Within r2SCAN+rVV10, Fd-3m LaRh2(110) on F-43m SiC(110) is found to have a minimum atom–atom distance between film and substrate of 2.12 Å and an interface dipole Δ of -1.45 eV.

Within r2SCAN+rVV10, hexagonal WN(10-12)/tetragonal HfSiS(001) is found to have a minimum atom–atom distance between film and substrate of 2.35 Å.